Calculated properties

1. tetragonal CaPtGa₆ (P4/mmm, No. 123): DFT-r2SCAN ΔE_hull 0.0 meV per atom, E_coh 3.62 eV per atom, Fermi-level density of states 0.27 per eV per atom, bare linear specific-heat coefficient γ_b 5.04 mJ/(mol K²), calculated density 7.22 g cm⁻³, E_form (SOC) -0.512 eV per atom
2. TiCr5Ga2 (P-4m2): DFT-r2SCAN vibrational entropy S_vib at T = 50 K 12.0 J/(mol K), vibrational entropy S_vib at T = 100 K 61.6 J/(mol K), vibrational entropy S_vib at T = 200 K 161.6 J/(mol K), vibrational entropy S_vib at T = 298 K 232.8 J/(mol K), vibrational entropy S_vib at T = 600 K 367.2 J/(mol K), vibrational entropy S_vib at T = 1000 K 468.0 J/(mol K)
3. monoclinic LaYGa₂O₆ (C2/c, No. 15): PET-MAD, harmonic, at constant volume, on a structure that the potential relaxed and DFT didn't harmonic heat capacity at 298 K by a learned potential 197 J/(mol K)
4. tetragonal MgHfIr₂ (P4/mmm, No. 123): DFT-r2SCAN ΔE_hull 35 meV per atom, E_coh 6.45 eV per atom, Fermi-level density of states 0.21 per eV per atom, bare linear specific-heat coefficient γ_b 2.00 mJ/(mol K²), calculated density 15.15 g cm⁻³, E_form (SOC) -0.864 eV per atom
5. cubic Ba₃CaNi (Pm3̄m, No. 221): DFT-r2SCAN ΔE_hull 105 meV per atom, E_coh 2.51 eV per atom, Fermi-level density of states 0.68 per eV per atom, bare linear specific-heat coefficient γ_b 7.95 mJ/(mol K²), calculated density 3.55 g cm⁻³
6. tetragonal LaRu₂As₂ (I4/mmm, No. 139): DFT-PBEsol lowest optical-branch frequency at the BZ center (negative for an imaginary mode) 97.34 cm^-1, coefficient of linear expansion at 300 K averaged over the three principal axes 16.39 ppm/°C, macroscopic Grüneisen parameter at 300 K 2.291, constant-pressure heat capacity at 300 K 123.00 J/(mol K), entropy S at T = 298.15 K 174.80 J/(mol K)
7. orthorhombic La₃Ni₂Ge₇ (Cmmm, No. 65): DFT-r2SCAN ΔE_hull 49 meV per atom, E_coh 4.70 eV per atom, Fermi-level density of states 0.34 per eV per atom, bare linear specific-heat coefficient γ_b 9.6 mJ/(mol K²), calculated density 7.17 g cm⁻³
8. cubic Tb₆Mn₂₃ (Fm3̄m, No. 225): DFT-r2SCAN ΔE_hull 0.0 meV per atom, Fermi-level density of states 0.44 per eV per atom, bare linear specific-heat coefficient γ_b 30.5 mJ/(mol K²), calculated density 7.09 g cm⁻³, non-4f contribution to the total magnetic moment 34.90 μB per formula unit